DFT results

With r2SCAN+rVV10, we obtain for the Sc₂O₃ (100)/Y₂Ti₂O₇ (100) interface an ideal work of separation (W_sep) of 2.30 J m-2, a minimum interfacial distance of 1.85 Å and a potential step due to the interface dipole of -0.661 eV.
Calculations on the samarium europium copper sulfide SmEuCuS₃ (space group Pnma, no. 62) with DFT-r2SCAN (remark: 4f levels left out) yield an E_hull of 0.0 meV per atom, a mass density of 5.83 g/cm3 and a M_tot (excl. Sm 4f) of 0.00 μB per formula unit.
With DFT-r2SCAN, we obtain for LaAuZn2Ge (space group Imm2) a Ge quadrupolar coupling magnitude of 20.3 MHz and a highest nuclear quadrupole resonance frequency of germanium of 3.33 MHz.
With DFT-r2SCAN, we obtain for the cerium magnesium protactinium oxide CeMgPa₂O₈ (space group I4̄m2, no. 119) an electron DOS mass mde of 21 m₀, a 300 K effective density of conduction-band states NC of 2.4e+21 cm⁻³, an energy difference between the first and second conduction bands of 0.00 eV, an effective mass of holes of 1.9 m₀, a mh* (DOS) of 3.2 m₀ and a 300 K effective density of valence-band states NV of 1.4e+20 cm⁻³.
Calculations on the Y₂BiO₂ (001)/Ni₃B (010) interface with r2SCAN+rVV10 yield an ideal work of separation (W_sep) of 3.12 J m-2, a minimum interfacial distance of 2.56 Å and a work function difference (Y₂BiO₂ minus Ni₃B) of -0.91 eV.
Calculations on Ba2IrZn (space group Amm2) with DFT-r2SCAN yield an average volume of barium atoms by Bader partitioning of 31.5 Å3, an average volume of iridium atoms by Bader partitioning of 37.5 Å3 and an average volume of zinc atoms by Bader partitioning of 25.8 Å3.
Calculations on Hf2Ta3MoC6 (space group P-3m1) with DFT-r2SCAN yield an atomic volume of 11.4 Å³/atom.
Calculations on MgLa2Zn3 (space group P4/mmm) (+3% shear strain between [110] and [001]) with AM05 yield an electronic density of states near the Fermi level (within about 0.2 eV) of 0.823 states/eV per atom.
With DFT-r2SCAN, we obtain for 3R-CaGe2 (space group R-3m) a free-carrier plasma frequency of 1.9 eV, a root-mean-square Fermi velocity of 0.44 ×10⁶ m/s, an electronic density of states N(EF) for both spin directions of 0.16 per eV per atom, an electron-phonon interaction constant λel-ph of 0.12, a transport electron-phonon coupling constant of 0.19 and a phonon energy at which the cumulative transport electron-phonon coupling reaches half its total of 14 meV.
With r2SCAN with HSE06 band edges, we obtain for a Sc dopant on a Mg site in pyrope garnet Mg₃Al₂Si₃O₁₂ a ZPL energy for hole capture by the 0 charge state of 5.94 eV, a lattice reorganization energy λ (h⁺ capture, initial q = 0) of 1.15 eV, a ⟨ħω⟩ (h⁺ capture, initial q = 0) of 82 meV, a lower bound on the HR factor for hole capture at charge 0 of 14.0 and a peak emission energy Eem for hole capture at charge 0 (if radiative) of 4.78 eV.
With DFT-r2SCAN, we obtain for the magnesium ruthenium silicide MgRuSi₂ (space group Cmcm, no. 63) an unscreened Drude plasma frequency ħω_p of 2.25 eV, a smallest eigenvalue of the unscreened plasma frequency tensor of 2.06 eV, a position of the lowest plasmon resonance of 19.76 eV, an αs (opaque sample) of 53 %, a visible light transmission (VLT) through a 10 nm film of 28 % and a spectral width of the hyperbolic regime of 0.00 eV.
With linear response in PBEsol, we obtain for the aluminum silicide Al₅Si (space group P4/mmm, no. 123) an electron-phonon coupling constant λ of 0.74.
With r2SCAN+rVV10, we obtain for boron subphosphide(202̄5) (space group R3̄m, no. 166) a surface energy γ of 3.54 J m-2.
With r2SCAN+rVV10, we obtain for the palladium telluride Pd₂Te₃ (space group Cmcm, no. 63) a calculated Eg^dir of 0.55 eV and a calculated band gap in the presence of spin-orbit coupling of 0.32 eV.
With r2SCAN + spin-orbit coupling, we obtain for holes in beta-cadmium(II) oxalate a maximum power factor per unit relaxation time (PF/τ) at 300 K of 27 ×10¹⁰ W/(m K² s), a maximum power factor per unit relaxation time (PF/τ) at 600 K of 44 ×10¹⁰ W/(m K² s) and a maximum power factor per unit relaxation time (PF/τ) at 900 K of 53 ×10¹⁰ W/(m K² s).
Calculations on the V-Pd-Sn compound V₂Pd₈Sn (space group C2/m, no. 12) with DFT-r2SCAN yield an average volume of vanadium atoms by Bader partitioning of 10.3 Å3, an average volume of palladium atoms by Bader partitioning of 16.3 Å3 and an average volume of tin atoms by Bader partitioning of 15.6 Å3.
With DFT-HSE06, we obtain for neptunium dihydride (space group Fm3̄m, no. 225) a calculated electronic band gap of 0.00 eV.
Calculations on the calcium lanthanum vanadium oxide CaLa₂VO₆ (space group R3̄, no. 148) with EV93 yield a magnetic moment of 0.10 μB per atom.
With MACE-MPA-0 (machine-learned potential), we obtain for Ni4Cu3 (space group I4/mmm) (+1.5% biaxial strain in the (001) plane, other dimensions held) a strain energy of 5.304 meV per atom and a half-trace of the in-plane stress tensor (compression negative) of 4.792 GPa.
Calculations on niobium oxide phosphate (space group Pna2₁, no. 33) with DFT-r2SCAN (remark: signs depend on the cell's orientation) yield a bare electronic contribution to r23 of 0.16 pm/V, a bare electronic contribution to r33 of 0.00 pm/V, a bare electronic contribution to r42 of 0.15 pm/V, a bare electronic contribution to r51 of 0.11 pm/V and a bare electronic contribution to r13 of 0.12 pm/V.
Calculations on SiC (110) (F4̄3m)/cubic GaN (110) with r2SCAN+rVV10 with HSE06 band edges (remark: this method missed its lab check) yield a conduction band offset Ec(SiC) − Ec(GaN) of -0.15 eV. Experimentally, the interface of SiC with GaN has a conduction band offset of 0.62 eV (in size, on 6H-SiC, type-II).
With DFT-r2SCAN, we obtain for the rhodium gallium germanide Rh₅Ga₂Ge (space group Pbam, no. 55) an atomic volume of 13.8 Å³/atom.
Calculations on C₁₂H₈CoN₄ (space group C2/c, no. 15) with r2SCAN+rVV10 yield a m*h,a of 0.90 m₀, a hole effective mass along b of 13 m₀ and an out-of-plane hole effective mass (⊥ ab) of 16 m₀.
With r2SCAN and PBEsol+U, we obtain for Sr3Cu2Fe2O5S2 (space group I4/mmm) an ion-clamped dielectric constant of 7.15, a lattice contribution to the static dielectric constant of 15.4, a refractive index n of 2.67, a n_max − n_min of 0.101, a normal-incidence reflectance below the band gap of 0.208 and an electronic contribution to the polarizability of 32.3 Å³ per formula unit.